First-principles data

Crystal	Symmetry	Case	Theory	Maximum p-type thermoelectric figure of merit at 600 K (κ_L scaled from 300 K)
ordered ZnSe0.25S0.75	Pmm2, No. 25	temperature: 600, bands: hse06, carriers: holes, doping: 19	derived from AMSET without the carriers' screening of phonons (r²SCAN's bands fitted to HSE06's, with spin-orbit coupling), and from the phonons' Boltzmann equation (r²SCAN+rVV10)	0.041
Tl2CuZnScTe4	R3m, No. 160	temperature: 600, bands: hse06, carriers: holes, doping: 19	derived from AMSET without the carriers' screening of phonons (r²SCAN's bands fitted to HSE06's, with spin-orbit coupling), and from the phonons' Boltzmann equation (r²SCAN)	0.63
BeCdGe2P4	I-4, No. 82	-	derived from AMSET without the carriers' screening of phonons (r²SCAN's bands fitted to HSE06's, with spin-orbit coupling), and from the phonons' Boltzmann equation (r²SCAN+rVV10)	0.22
γ-In2Se3	-	-	derived from AMSET without the carriers' screening of phonons (r²SCAN's bands fitted to HSE06's, with spin-orbit coupling), and from the phonons' Boltzmann equation (r²SCAN+rVV10)	0.244
AgZn2GaTe4	I-42m, No. 121	temperature: 300	derived from AMSET without the carriers' screening of phonons (r²SCAN's bands fitted to HSE06's, with spin-orbit coupling), and from the phonons' Boltzmann equation (r²SCAN)	0.39